First-principles data

## FePd2S2 (space group Ibam)
GGA-PBEsol results
unit cell volume (Z = 4): 275.0 Å³

## Y₂ScAlO₆ (space group Fm-3m, cubic)
PET-OMat-S (machine-learned potential) results
cell volume: 459.5 Å³
number of atoms in the cell: 40

## ZnTe (space group P6₂22, hexagonal)
GGA-PBEsol results
cell volume (Z = 3): 150.9 Å³

## NbWS3Se (space group P3m1)
DFT-LDA results
volume of the unit cell: 109.4 Å³
number of formula units Z: 1

## Cs₃K₂AuAs₂ (space group R-3m, rhombohedral)
GGA-PBEsol results
cell volume (hexagonal axes): 845.7 Å³
number of atoms in the cell: 24

## GaAlNAs (space group P3m1)
PET-OMat-S (machine-learned potential) results
cell volume V (Z = 1): 68.20 Å³

## ScAsO₃ (space group R3m, rhombohedral)
MS1 results
unit cell volume (hexagonal axes, 15 atoms): 223.9 Å³

## WAlC₂ (space group P3m1, trigonal)
GGA-PBEsol results
cell volume V: 50.04 Å³
number of formula units Z: 1
volume per atom: 12.51 Å³

## Cs3Pb2MgBr9 (space group P-3m1)
r2SCAN+rVV10 results
cell volume (15 atoms): 553.6 Å³

## AlB3As4 (space group P-43m)
r²SCAN results
volume of the unit cell: 128.0 Å³
number of atoms in the cell: 8
volume per atom: 16.00 Å³

## LaInSe₂ (space group R-3m, rhombohedral)
PET-OMAD-S (machine-learned potential) results
unit cell volume (hexagonal axes, Z = 3): 360.0 Å³

## Na3La3Mo20S46 (space group P1)
r2SCAN+rVV10 results
unit cell volume (72 atoms): 1391 Å³
volume per atom: 19.32 Å³